DFT results

1. ThFe2Ge2 (space group I4/mmm): r²SCAN lowest optical phonon frequency at Γ 92 cm⁻¹, maximum phonon frequency ω_max at the Gamma point (no NAC) 258 cm⁻¹